Calculations on a SnB2S4(110) slab (space group P2_1/c) (outermost layer SnB, subsurface SnS, from the bulk band edges) with HSE06 yield a surface IP of 5.63 eV.
With r2SCAN, we obtain for a Li2SiSe2S(100) slab (space group Cmc2_1) a surface IP of 5.79 eV.
With r2SCAN, we obtain for a β-aluminium titanate(100) slab (outermost layer Al2TiO5, subsurface Al2TiO5, from the bulk band edges) a surface IP of 6.75 eV.
Calculations on a C7H3AgN2O6(011) slab (space group P2_1/c) (outermost layer O (out of CO2), subsurface O (out of C3O2), N, O, CH, H, CON, C, H, C3O (out of C3O2), CO (out of CO2) and CNH, from the bulk band edges) with HSE06 yield a surface IP of 7.61 eV.
Calculations on a SrNiC2(102) slab (space group Amm2) (outermost layer Ni, subsurface Sr, from the bulk band edges) with r2SCAN yield a surface IP of 3.01 eV.
Calculations on a K2SrNb6Cl18(10-11) slab (space group R-3) (outermost layer Cl, subsurface Sr, from the bulk band edges) with HSE06 yield a surface IP of 5.37 eV.
Calculations on the (100) surface of Ta3O7F (space group Cmmm) (ending in 2 O over Ta3O3F, from the bulk band edges) with r2SCAN yield a surface IP of 7.77 eV.
Calculations on a Rb3MnH5(110) slab (space group I4/mcm) (outermost layer half a plane of Rb2H2, subsurface Rb, from the bulk band edges) with HSE06 yield a surface IP of 4.27 eV.
Calculations on a Cd4SnS3Te2(11-20) slab (space group R3m) (4.1 Å slab) with PBEsol yield a surface IP of 5.38 eV.
With r2SCAN, we obtain for the (110) surface of Al4SnO7 (space group Pmn21) (ending in Al over O, from the bulk band edges) a surface IP of 7.08 eV.
With r2SCAN+D3(BJ)-ATM, we obtain for a Cs3TaO4(100) slab (space group I-42m) (12.2 Å slab) a surface IP of 4.59 eV.
With r2SCAN, we obtain for a mercury(II) tungstate(111) slab (space group C2/c) (outermost layer O, subsurface O and O, from the bulk band edges) a surface IP of 7.64 eV.